{"formula": "GeSb2Te4 (0001) [R-3m]/CaF2 (111) [Fm-3m] interface", "xc": "r2SCAN+rVV10", "work of separation (WoS) [J m⁻²]": 0.21, "shortest interatomic distance across the interface [Å]": 3.22, "interfacial dipole [eV]": 0.18}
{"formula": "InAs (110) [F-43m]/Zn2SnO4 (010) [Imma] [spinel (110)] interface", "xc": "r2SCAN+rVV10", "work of separation (WoS) [J m⁻²]": 1.58, "shortest interatomic distance across the interface [Å]": 2.11, "interfacial dipole [eV]": 0.0507}
{"formula": "PbS (100) [Fm-3m]/LiI (100) [Fm-3m] interface", "xc": "r2SCAN+rVV10", "work of separation (WoS) [J m⁻²]": 0.482, "shortest interatomic distance across the interface [Å]": 2.58, "interfacial dipole [eV]": -0.713}
{"formula": "InSe (0001) [P63/mmc]/PbO (100) [Pbcm] interface", "xc": "r2SCAN+rVV10", "work of separation (WoS) [J m⁻²]": 0.28, "shortest interatomic distance across the interface [Å]": 3.75, "interfacial dipole [eV]": 0.24}
{"formula": "BaMoO3 (100) [Pm-3m]/KMgF3 (100) [Pm-3m] interface", "xc": "r2SCAN+rVV10", "remark": "this method failed a lab check: work of separation", "work of separation (WoS) [J m⁻²]": 1.88}
{"formula": "Ni3B (011) [Pnma]/Cu2HgGeS4 (110) [I-42m] interface", "xc": "r2SCAN+rVV10", "remark": "this method failed a lab check: work of separation", "work of separation (WoS) [J m⁻²]": 2.15}
{"formula": "TaN (10-10) [P-62m]/Cr3C (010) [Pnma] interface", "xc": "r2SCAN+rVV10", "work of separation (WoS) [J m⁻²]": 5.04, "shortest interatomic distance across the interface [Å]": 1.88, "work function difference (TaN minus Cr3C) [eV]": -0.155}
{"formula": "BP (100) [F-43m]/ScN (100) [Fm-3m] interface", "xc": "r2SCAN+rVV10", "work of separation (WoS) [J m⁻²]": 2.60, "shortest interatomic distance across the interface [Å]": 1.45, "interfacial dipole [eV]": 1.39}
{"formula": "LaBO3 (011) [Pnma]/ScAlN2 (100) [Pmc21] [wurtzite (11-20)] interface, lattice match 2", "xc": "r2SCAN+rVV10", "work of separation (WoS) [J m⁻²]": 1.52, "shortest interatomic distance across the interface [Å]": 2.10, "interfacial dipole [eV]": -1.11}
{"formula": "Fm-3m YH2(111) on P63/mmc PtSb(10-10)", "xc": "r2SCAN+rVV10", "work of separation (WoS) [J m⁻²]": 1.24, "shortest interatomic distance across the interface [Å]": 2.84, "work function difference (YH2 minus PtSb) [eV]": -1.71}
{"formula": "HfSi (111) with an Ag (111) overlayer", "xc": "r2SCAN+rVV10", "interfacial cleavage energy [J m⁻²]": 2.25, "work of adhesion (capped at twice the metal surface energy) [J m⁻²]": 2.25, "contact angle θ [deg]": 36, "equilibrium interfacial distance d0 [Å]": 1.52}
{"formula": "TiO2-terminated BaTiO3 (001) with an Au (111) overlayer", "xc": "r2SCAN+rVV10", "remark": "this method failed a lab check: a work of adhesion's change between two substrates", "interfacial cleavage energy [J m⁻²]": 0.82, "work of adhesion (capped at twice the metal surface energy) [J m⁻²]": 0.82, "contact angle θ [deg]": 109}
{"formula": "BaZnO2 (01-12) [P3121]/LiAlSi (110) [F-43m] interface", "xc": "r2SCAN+rVV10", "work of separation (WoS) [J m⁻²]": 1.48, "shortest interatomic distance across the interface [Å]": 1.70, "interfacial dipole [eV]": -1.08}
{"formula": "Zr5Te4 (110) [I4/m]/Sr2Si (001) [Pnma] interface", "xc": "r2SCAN+rVV10", "remark": "this method failed a lab check: work of separation", "work of separation (WoS) [J m⁻²]": 0.87}
{"formula": "PtSi (100) [Pnma]/Cu2ZnSiS4 (010) [Pmn21] interface", "xc": "r2SCAN+rVV10", "remark": "this method failed a lab check: work of separation", "work of separation (WoS) [J m⁻²]": 1.30}
{"formula": "SrTiO3 (100) [Pm-3m]/ZrSe3 (001) [P21/m] interface, lattice match 2", "xc": "r2SCAN+rVV10", "work of separation (WoS) [J m⁻²]": 0.439, "shortest interatomic distance across the interface [Å]": 2.95, "interfacial dipole [eV]": 0.381}
{"formula": "Fm-3m Rh(100) on I4/mmm Ba4As2O(001)", "xc": "r2SCAN+rVV10", "remark": "this method failed a lab check: work of separation", "work of separation (WoS) [J m⁻²]": 1.73}
{"formula": "LaS (100) [Fm-3m]/W (100) [Im-3m] interface, lattice match 2", "xc": "r2SCAN+rVV10", "work of separation (WoS) [J m⁻²]": 2.22, "shortest interatomic distance across the interface [Å]": 2.47, "work function difference (LaS minus W) [eV]": -2.42}
{"formula": "Im-3m Ta(110) on P21/m HfS3(001)", "xc": "r2SCAN+rVV10", "remark": "this method failed a lab check: work of separation", "work of separation (WoS) [J m⁻²]": 3.54}
{"formula": "BaO (100) [Fm-3m]/Nd2O2Te (102) [I4/mmm] interface", "xc": "r2SCAN+rVV10", "work of separation (WoS) [J m⁻²]": 0.884, "shortest interatomic distance across the interface [Å]": 2.37, "interfacial dipole [eV]": -1.30}
{"formula": "YGe3 (010) [Cmcm]/Cr3C (010) [Pnma] interface", "xc": "r2SCAN+rVV10", "work of separation (WoS) [J m⁻²]": 4.67, "shortest interatomic distance across the interface [Å]": 2.35, "work function difference (YGe3 minus Cr3C) [eV]": 0.167}
{"formula": "LuPd (100) [Pm-3m]/Y2MoO6 (110) [C2/c] interface", "xc": "r2SCAN+rVV10", "remark": "this method failed a lab check: work of separation", "work of separation (WoS) [J m⁻²]": 3.36}
{"formula": "Pt2Si (101) [I4/mmm]/SrSiO3 (11-1) [C2/c] interface", "xc": "r2SCAN+rVV10", "remark": "this method failed a lab check: work of separation", "work of separation (WoS) [J m⁻²]": 0.63}
{"formula": "P63/mmc Zr3Al3C5(0001) on P63/mmc TaS2(0001)", "xc": "r2SCAN+rVV10", "work of separation (WoS) [J m⁻²]": 2.97, "shortest interatomic distance across the interface [Å]": 2.31, "work function difference (Zr3Al3C5 minus TaS2) [eV]": -3.29}